Simulation summary

Within DFT-PBEsol, NbHfK2O6 (space group Fm-3m, #225) is found to have a unit cell volume (40 atoms) of 536.4 Å³ and a volume per atom of 13.41 Å³. Within DFT-r2SCAN, cubic Laves phase ScIr$_2$ is found to have a unit cell volume of 398.4 Å³ and a number of atoms in the cell of 24. tetragonal RbNa$_2$VS$_4$ (space group #121) was studied in r²SCAN+rVV10, where its unit cell volume equals 418.9 Å³ and its number of formula units Z equals 2. cubic NiPd$_3$Zn$_4$As$_4$ (space group #215) was studied in DFT-r2SCAN, where its unit cell volume (12 atoms) equals 201.1 Å³.